Calculations on ZrSiC2 in #156 with PBE yield a unit cell volume of 107.7 Å³ and a number of atoms in the cell of 8.

With r2SCAN+rVV10, we obtain for Ba2SmMgN3 in #4 a conventional cell volume of 270.3 Å³ and a number of atoms in the cell of 14.

Calculations on Ba4Mo9S22 in Cm with r2SCAN+rVV10 yield a cell volume V of 1490 Å³ and a number of formula units Z of 2.

With PBEsol, we obtain for Ti2FeSn3 in Cmmm (remark: not the ground state) a unit-cell volume of 241.9 Å³ and a number of formula units Z of 2.

With PET-OMat-S (machine-learned potential), we obtain for SnPb2Si3C4Ge2 in #1 a cell volume of 212.8 Å³ and a number of formula units Z of 1.

With LDA, we obtain for TiNiSi4 in #166 a conventional cell volume (hexagonal axes, Z = 3) of 253.0 Å³.

Calculations on Sc4InSiC2 in #187 with r2SCAN+SOC yield a unit cell volume (8 atoms) of 139.8 Å³ and a volume per atom of 17.47 Å³.

Calculations on Nb2RuMo2 in I4/mmm with PET-OMat-S (machine-learned potential) yield a cell volume V (Z = 2) of 164.2 Å³.

With PET-OMAD-S (machine-learned potential), we obtain for ZrPdAg in #107 a unit cell volume of 104.8 Å³, a number of atoms in the cell of 6 and a volume per atom of 17.47 Å³.

With PBE, we obtain for AlB2-type MgB2 in P6/mmm a conventional cell volume of 28.79 Å³ and a number of formula units Z of 1.

With r2SCAN+rVV10, we obtain for Ir2Ga3 in #164 a volume of the conventional unit cell (5 atoms) of 77.95 Å³ and a volume per atom of 15.59 Å³.

With optB86b-vdW, we obtain for L21 Pd2HfAl a volume of the conventional unit cell of 260.3 Å³ and a number of atoms in the cell of 16.

Calculations on MnPdCuGe2 in #119 with r2SCAN yield a unit cell volume of 160.1 Å³ and a number of formula units Z of 2.

With r2SCAN, we obtain for Ba4Pt in #221 a cell volume V (Z = 1) of 259.1 Å³.

With r2SCAN, we obtain for BaZn2 in #12 a unit cell volume of 338.9 Å³, a number of atoms in the cell of 12 and a volume per atom of 28.24 Å³.

Calculations on AsGa2Al2N5 in R3m with r2SCAN yield a conventional cell volume (hexagonal axes) of 354.2 Å³ and a number of formula units Z of 3.